First-principles data

Hf3Zr3GeSi2 in #189
functional: PBEsol
unit-cell volume (Z = 1): 171.5 Å³
volume per atom: 19.06 Å³

Tl2RbCsBr8 in #82
functional: r2SCAN+rVV10
unit-cell volume: 932.6 Å³
number of atoms in the cell: 24

chalcopyrite GaAgS2 in #122
functional: PBEsol
unit-cell volume (16 atoms): 339.6 Å³
volume per atom: 21.23 Å³

AlTiB4 in #191
functional: r2SCAN
unit-cell volume: 51.06 Å³
number of formula units Z: 1

Fe2BaS3 in #63
functional: PBE
remark: doubtful
unit-cell volume (Z = 4): 480.5 Å³

α-WSnO4
functional: r2SCAN
unit-cell volume: 330.7 Å³
number of atoms in the cell: 24

rock-salt GeS in #225
functional: WC
unit-cell volume (Z = 4): 153.0 Å³

CoCu3Ge4O12 in #204
functional: r2SCAN
unit-cell volume: 370.4 Å³
number of formula units Z: 2

C2H6Zn in #14
functional: r2SCAN+rVV10
unit-cell volume (18 atoms): 165.6 Å³

Pd2ZrSi2 in #139
functional: LDA
unit-cell volume (Z = 2): 152.3 Å³

PdZnCu2 in #225
functional: PBEsol
unit-cell volume: 202.5 Å³
number of atoms in the cell: 16

HgPb3STe3 in #38
functional: HSE06
unit-cell volume: 531.6 Å³
number of formula units Z: 2

Al4Se3O2 in #12
functional: LDA
unit-cell volume (Z = 2): 281.2 Å³

Rb2KAs2Cl9 in P321
functional: r2SCAN+rVV10
unit-cell volume: 383.7 Å³
number of atoms in the cell: 14

antifluorite Na2Se
functional: PET-OMat-S (machine-learned potential)
unit-cell volume (Z = 4): 322.2 Å³
volume per atom: 26.85 Å³

Tc2Ti in #139
functional: r2SCAN
unit-cell volume: 87.72 Å³
number of atoms in the cell: 6
volume per atom: 14.62 Å³